Calculated properties

With r2SCAN+rVV10, we obtain for Imma Zn2SnO4(001) [spinel (100)] on P42/mnm MgF2(110) a minimum interfacial distance of 2.04 angstrom.
Calculations on a cubic PbSe(100)/cubic ZnGa2O4(100) junction with r2SCAN+rVV10 yield a minimum interfacial distance of 2.28 angstrom and an interfacial dipole of -1.00 eV.
With r2SCAN+rVV10, we obtain for a cubic NaCl(100)/tetragonal AgLaOS(001) junction, lattice match 2 a minimum interfacial distance of 2.62 angstrom.
Calculations on an orthorhombic VB(010)/cubic ScPdSb(110) junction with r2SCAN+rVV10 yield a minimum interfacial distance of 2.49 angstrom and an interfacial dipole of -0.44 eV.
Calculations on R-3m Sb(0001) on P4/nmm WO3(001) with r2SCAN+rVV10 yield a minimum interfacial distance of 2.70 angstrom and an interfacial dipole of -2.18 eV.
With r2SCAN+rVV10, we obtain for an orthorhombic ZrGe2(021)/tetragonal LaOF(100) junction a minimum interfacial distance of 1.92 angstrom and an interfacial dipole of 2.06 eV.
With r2SCAN+rVV10, we obtain for a tetragonal TaP(101)/tetragonal Pb2ZrTiO6(100) [perovskite (110)] junction a minimum interfacial distance of 1.63 angstrom and an interfacial dipole of 1.45 eV.
With r2SCAN+rVV10, we obtain for a monoclinic Nb2Se(001)/chalcopyrite MgGeAs2(110) junction a minimum interfacial distance of 2.51 angstrom and an interfacial dipole of -1.42 eV.